HSE06 gives the Al₄BaO₇ (110) surface (C2/c) (AlO-terminated, with O beneath, from the bulk band edges) a surface EA of 0.9 eV.
r²SCAN + spin-orbit coupling gives Rb4GeS4 (P42/nmc) a valence-band spin splitting of 0.00 meV, a valence-band spin-splitting constant of 0.00 eV Å, a conduction band spin-splitting energy of 0.00 meV and a conduction-band spin-splitting coefficient α of 0.00 eV Å.
r²SCAN predicts that the Ga₃SnSr₂Zn₄ (001) surface (P4̄m2) (terminated by a half layer of Zn, with Sr beneath) has an electron work function of 3.4 eV.
r²SCAN predicts that Ag₄Al₃Ca₂Mg (P4̄m2) has an unscreened Drude plasma energy of 5.74 eV, a lowest unscreened intraband plasma energy over electric-field directions of 5.16 eV, an energy of the lowest-lying plasmon of 9.29 eV, a plasmonic quality factor −ε1/ε2 at 633 nm of 1.5, a solar energy absorption of an opaque layer of 22 % and a luminous transmittance T_lum for a 10 nm thin film of 41 %.
r²SCAN gives MoFe6Al5 (Immm) a maximum local spin magnetic moment μ_spin within a sphere of 2.26 Bohr magnetons.
r²SCAN gives the N₁₆Zr₁₅ (1̄13) surface (P1̄) an electron work function of 2.2 eV.
r²SCAN gives a neutral vacancy on the Sc sublattice (V_Sc) in Ag₄Sc (I4/m) (at the Sc-rich extreme) a defect formation energy (no ionic relaxation) of 2.28 eV and a ΔM_tot of 0.0 Bohr magnetons.
PBEsol gives Nb₂Si (I4/mcm) a heat of formation of -0.6 eV atom⁻¹.
r²SCAN+rVV10 gives EuSe (Pm3̄m) a volume-specific absorption cross-section σ_abs/V of a small sphere in H₂O (400–700 nm) of 6.4 μm²/μm³ and a volume-specific absorption cross-section σ_abs/V of a small sphere in H₂O (700–1350 nm) of 6.8 μm²/μm³.
r²SCAN gives Au₈Sb (I4/mmm) a g(EF) of 0.30 per eV per atom.
r²SCAN+rVV10 gives C₁₆H₁₀HgN₄O₂ (P1̄) a CBM effective mass of 1.10 mₑ.
vdW-DF2 predicts that Mn4SnC2As (P-6m2) (remark: not the ground state) has a heat of formation of 0.1 eV atom⁻¹.